DFT results

## trigonal LiCaInF6 (lithium calcium indium fluoride) (P-31c)
PET-MAD-S 1.6 (machine-learned potential) results
cell volume V (Z = 2): 238.3 Å³
volume per atom: 13.24 Å³

## TaNbC2 (P4/mmm)
revPBE results
cell volume V (4 atoms): 45.45 Å³

## Ba2InNbO6 (Fm-3m)
r²SCAN results
cell volume V: 573.2 Å³
number of formula units Z: 4

## cubic Ba2Ge (barium germanide) (Fm-3m)
r2SCANh results
cell volume V (12 atoms): 515.7 Å³

## rhombohedral InGaSe2 (indium gallium selenide) (R3m)
PBE+D3(BJ) results
cell volume V (hexagonal axes): 320.9 Å³
number of formula units Z: 3

## Sc2Te3 (C2/c)
GGA-PBEsol results
cell volume V: 573.0 Å³
number of formula units Z: 4
volume per atom: 28.65 Å³

## tetragonal bismuth oxyselenide (Bi2O2Se) (I4/mmm)
PET-OMAD-S (machine-learned potential) results
cell volume V (10 atoms): 181.8 Å³

## LiP (P3221)
r2SCAN+D4 results
cell volume V (6 atoms): 96.06 Å³